Compound; Symmetry; Case; Functional; Remark; Result
Na6MnO4; #186; -; r2SCAN+U and HSE06; -; "piezoelectric stress coefficient e33 maximized over crystal orientation 0.32 C/m2; maximum longitudinal piezoelectric coefficient d33* 4.0 pC/N; max. piezo charge constant d (shear mode) 5.8 pC/N; magnitude of the piezoelectric charge constant under hydrostatic pressure 0.4 pC/N; max. longitudinal piezo voltage constant g 55.4 mV m/N; largest squared thickness coupling factor 1.3 %"
Ba8Sn2Bi; #12; recoil-free γ-ray resonance absorption by tin-119; r²SCAN; -; Sn isomer shift relative to CaSnO3 or SnO2 1.93 mm/s
SnPSe; #71; -; HSE06; -; calculated bandgap energy 0.62 eV
C10H26IKN2O6; #2; mobile holes (h⁺); HSE06 + SOC; The holes are so heavy that they may hop rather than move in bands, which the calculation assumes; "maximum power factor divided by relaxation time at 300 K 2.4 ×10¹⁰ W/(m K² s); maximum power factor divided by relaxation time at 600 K 2.0 ×10¹⁰ W/(m K² s); maximum power factor divided by relaxation time at 900 K 1.5 ×10¹⁰ W/(m K² s)"
Ca2CrSbO6 (001) surface; #14; Ca2O2 termination above 2 O, from the bulk band edges; r2SCAN+U; -; surface electron affinity 1.48 eV
GdP5; #11; -; r²SCAN; -; "smallest phosphorus–phosphorus separation d_min 2.16 Å; nearest-neighbour bond length d(Gd–P) 2.97 Å"
Rb2HfTeO6; #225; -; r²SCAN; -; highest zero-field quadrupole resonance frequency of the O nuclei 2.44 MHz
LaNd2SnO; P4/mmm; +2% biaxial strain in the (001) plane, other dimensions held; PBEsol; -; avg. in-plane stress (+ = tension) 3.160 GPa
Ba2SrMoO6; I4/m; electrons; r2SCAN + SOC; -; "maximum power factor divided by relaxation time at 300 K 11 ×10¹⁰ W/(m K² s); maximum power factor divided by relaxation time at 600 K 31 ×10¹⁰ W/(m K² s); maximum power factor divided by relaxation time at 900 K 44 ×10¹⁰ W/(m K² s)"
Ru2VGe; #123; -; r²SCAN; -; "size of the V NMR quadrupolar coupling CQ 2.69 MHz; highest zero-field quadrupole resonance frequency of the V nuclei 0.577 MHz; principal component of the electric field gradient at the germanium site 4.92 ×10²¹ V/m²; (Vxx − Vyy)/Vzz at the Ge site 0.00; size of the Ge NMR quadrupolar coupling CQ 23.3 MHz; highest zero-field quadrupole resonance frequency of the Ge nuclei 3.89 MHz"
Fe3Ir8; #12; -; r²SCAN; -; "plasma frequency ωp 3.17 eV; vF,rms 2.78 ×10⁵ m/s; figure of merit ρ0λ 14.8 ×10⁻¹⁶ Ω m²; minimum plasma frequency 2.81 eV; Drude plasma energy (maximum over directions) 3.36 eV; ρ × λ (best axis) 13.2 ×10⁻¹⁶ Ω m²"
IrBiP; #14; mobile holes (h⁺); HSE06 + SOC; -; "maximum power factor divided by relaxation time at 300 K 15 ×10¹⁰ W/(m K² s); maximum power factor divided by relaxation time at 600 K 34 ×10¹⁰ W/(m K² s); maximum power factor divided by relaxation time at 900 K 53 ×10¹⁰ W/(m K² s)"
RbTlCuCl4; #11; -; r2SCAN+rVV10; -; "electron effective mass along the b axis 2.9 m_e; electron effective mass at 2° from [101] 26 m_e"
scandium sesquiselenide (Sc2Se3); #15; -; PBEsol; -; ΘD (elastic) 322.7 K
CsCeAuSe3; #63; -; r2SCAN+rVV10; -; "mean atoms-in-molecules (AIM) charge on Cs 0.80 e; mean atoms-in-molecules (AIM) charge on Ce 1.83 e; mean atoms-in-molecules (AIM) charge on Au -0.15 e; mean atoms-in-molecules (AIM) charge on Se -0.83 e"
single-layer arsenene/W (100); -; -; r2SCAN+rVV10; the sheet didn't stay whole; "unrelaxed interfacial cleavage energy 5.125 J m⁻²; interfacial separation d_int 1.784 Å; contact work function 4.226 eV; vacuum level change (sheet-covered minus bare surface) 0.094 eV"
CuAg2Zn3; C2/m; -; r²SCAN; -; "plasma frequency ωp 8.32 eV; vF,rms 12.3 ×10⁵ m/s; figure of merit ρ0λ 9.05 ×10⁻¹⁶ Ω m²; minimum plasma frequency 8.08 eV; Drude plasma energy (maximum over directions) 8.66 eV; ρ × λ (best axis) 8.85 ×10⁻¹⁶ Ω m²"
Cs2RbTlCl4; #139; -; HSE06; -; lowest optical phonon frequency at Γ (imaginary shown as negative) -50.15 cm-1
TaMoAu2; #65; -; r²SCAN; -; enthalpy of formation 0.11 eV/atom
TiN (100) on a CsAu (100) substrate; -; -; r2SCAN+rVV10; -; "shortest interatomic distance across the interface 2.71 Å; interface dipole -0.983 eV"
NaSn2Cl5; Pnnm; -; r2SCAN+rVV10 and r2SCAN; -; "most intense Raman peak 184 cm-1; area percentage of the strongest Raman peak 24; absolute Raman efficiency of the dominant peak 660 ×10⁻⁹ per cm per sr; total Raman efficiency S_tot 2800 ×10⁻⁹ per cm per sr; average electronic dielectric constant 3.99"
Sb3AsTe3; #166; -; r2SCAN+rVV10; -; "absorptive part of the interband relative permittivity at 3 eV 15; absorptive part of the interband relative permittivity at 5 eV 3.5"
PuHBr4; #2; -; r2SCAN+rVV10; -; total magnetic moment per atom 0.83 Bohr magnetons per atom
HgCd3S4; #215; -; r²SCAN; -; r2SCAN+rVV10 band gap at 300 K 0.91 eV